compound & space group & functional & result \\
\hline
rhombohedral Cd$_{3}$HgS$_{3}$Te & R3m & Stillinger-Weber (force field) & volume of the conventional unit cell (hexagonal axes) 642.6 Å³; number of formula units Z 3 \\
BeIn2SnAs2P2 & C2 & r2SCAN meta-GGA & volume of the conventional unit cell (16 atoms) 382.8 Å³ \\
zinc-blende AlP & F-43m & DFT-LDA & volume of the conventional unit cell (Z = 4) 160.0 Å³ \\
rhombohedral potassium samarium telluride KSmTe$_{2}$ & R$\bar{3}$m & r²SCAN+rVV10 & volume of the conventional unit cell (hexagonal axes, Z = 3) 432.2 Å³ \\
tetragonal strontium cobalt germanide SrCo$_{2}$Ge$_{2}$ & I4/mmm & SevenNet-0 (machine-learned potential) & volume of the conventional unit cell 180.1 Å³; number of atoms in the cell 10 \\
tetragonal Cd$_{3}$S$_{4}$TeZn$_{2}$ & I$\bar{4}$m2 & PET-OMat-S (machine-learned potential) & volume of the conventional unit cell (20 atoms) 507.3 Å³ \\
rhombohedral Cs$_{2}$O$_{8}$PbSe$_{2}$ & R$\bar{3}$m & r2SCAN meta-GGA & volume of the conventional unit cell (hexagonal axes) 701.4 Å³; number of atoms in the cell 39 \\
tetragonal intermetallic BaMgAg & P4/nmm & r²SCAN+SOC & volume of the conventional unit cell 191.5 Å³; number of formula units Z 2 \\
monoclinic Br$_{2}$Cs$_{2}$I$_{4}$Ta & C2/m & SevenNet-l3i5 (machine-learned potential) & volume of the conventional unit cell 787.3 Å³; number of atoms in the cell 18 \\
LaCo & P63/mmc & MACE-MPA-0 (machine-learned potential) & volume of the conventional unit cell (4 atoms) 89.75 Å³ \\
orthorhombic intermetallic RuCo$_{5}$Al$_{6}$ & Cmmm & r2SCAN meta-GGA & volume of the conventional unit cell 279.1 Å³; number of formula units Z 2 \\
orthorhombic Al$_{2}$Ga$_{3}$P$_{2}$Sb$_{3}$ & Imm2 & DFT (PBEsol) & volume of the conventional unit cell 499.8 Å³; number of formula units Z 2; volume per atom 24.99 Å³ \\